Simulation summary

Sr<sub>2</sub>Pd<sub>4</sub>BiSb<sub>3</sub> (P-4m2); DFT-HSE06; theoretical band-gap energy 0.00 eV